Calculated properties

## LiAgSe (space group Pmn21)
DFT-r2SCAN results
electrons per atom (filled shells, Ag 4d): 9.9
band centre from the valence band top (filled shells, Ag 4d): -3.85 eV
electrons per atom (filled shells, Se 4p): 5.2
band centre from the valence band top (filled shells, Se 4p): -2.80 eV